DFT results

cubic lanthanum iron oxide (LaFeO₃) in #221
functional: DFT (PBEsol)
unit-cell volume: 55.11 Å³
number of atoms in the cell: 5

In4BAs4Sb in R3m
functional: hybrid DFT (HSE06)
cell volume (hexagonal axes, Z = 3): 791.8 Å³

monoclinic Cs₂TiF₂I₄ in #12
functional: DFT-LDA
unit cell volume (18 atoms): 610.2 Å³

rhombohedral BaLa₂Ru intermetallic in #160
functional: vdW-DF-cx
unit-cell volume (hexagonal axes, 12 atoms): 426.0 Å³

Zr4TeS7 in Cm
functional: rVV10
conventional cell volume: 591.2 Å³
number of formula units Z: 2

Y4IrSe3 in Cmmm
functional: DFT (r2SCAN)
conventional cell volume: 392.3 Å³
number of atoms in the cell: 16
volume per atom: 24.52 Å³

tetragonal magnesium mercury telluride (MgHgTe₂) in #115
functional: r²SCAN+rVV10
unit cell volume: 136.1 Å³
number of formula units Z: 1
volume per atom: 34.02 Å³

orthorhombic tungsten rhodium iridium boride (W₂RhIr₂B₅) in #44
functional: DFT (r2SCAN)
cell volume V: 211.6 Å³
number of atoms in the cell: 20